{"compound": "hexagonal Co3GeSi2", "space_group": "P6/mmm, #191", "method": "r2SCAN meta-GGA", "electron occupation of the 3d subshell per cobalt atom": 8.0, "cobalt 3d band centre (filled states only, Fermi level at zero) [eV]": -2.15, "electron occupation of the 4s subshell per germanium atom": 1.5, "germanium 4s band centre (filled states only, Fermi level at zero) [eV]": -9.20, "electron occupation of the 4p subshell per germanium atom": 2.6, "germanium 4p band centre (filled states only, Fermi level at zero) [eV]": -4.08}
{"compound": "(11-20) trigonal CsTlTe surface", "space_group": "P3m1, #156", "system": "14.9 Å film", "method": "HISS+SOC", "calculated minimum direct band gap [eV]": 1.628}